Calculated properties

Formula; Space group; Case; Method; Remark; Result; experiment
Ta2AuZn; P4/mmm; -; HSE06; -; lowest zone-centre optic mode frequency (negative when imaginary) 91.18 cm^-1; -
Ta2Ni; I4/mmm; -; HSE12s; -; lowest zone-centre optic mode frequency (negative when imaginary) 97.87 cm^-1; -
V2CO; P4/mmm; -; MACE-MPA-0 (machine-learned potential); not the ground state; lowest zone-centre optic mode frequency (negative when imaginary) -250.1 cm^-1; -
ordered In0.25Al0.75As; P3m1; -; PET-OMAD-S (machine-learned potential); -; lowest zone-centre optic mode frequency (negative when imaginary) 41.04 cm^-1; -
cubic cerium dioxide; -; -; r2SCAN; -; "lowest zone-centre optic mode frequency (negative when imaginary) 270.9 cm^-1; lattice thermal conductivity (κxx + κyy + κzz)/3 at room temperature 14.10 W/m·K; mean phonon thermal conductivity κph at room temperature, excluding phonon-isotope scattering 14.12 W/m·K"; thermal conductivity = 12 W/(m K) (300 K, technical insulator ceramic, not fully dense)
WCo3Si4; R3; -; PET-OMat-S (machine-learned potential); -; lowest zone-centre optic mode frequency (negative when imaginary) 122.5 cm^-1; -
LaPdSi; P-6m2; -2.4% uniaxial strain along [1-100]; r2SCAN; -; lowest zone-centre optic mode frequency (negative when imaginary) 90.36 cm^-1; -
Rb2AuAs; Cmcm; -; LDA; -; lowest zone-centre optic mode frequency (negative when imaginary) 47.89 cm^-1; -
CClN; Pmmn; at 1.5 GPa; PBEsol+D3(BJ); -; lowest zone-centre optic mode frequency (negative when imaginary) 88.62 cm^-1; -
HgSc2SeTe3; P1; constrained to the HgAl2SeTe3 lattice; PBEsol; -; lowest zone-centre optic mode frequency (negative when imaginary) 23.16 cm^-1; -
Nb3Rh; P4/mmm; -; PBEsol; -; lowest zone-centre optic mode frequency (negative when imaginary) 129.8 cm^-1; -
La6N4SO; C2/m; -; PBEsol; -; lowest zone-centre optic mode frequency (negative when imaginary) 60.77 cm^-1; -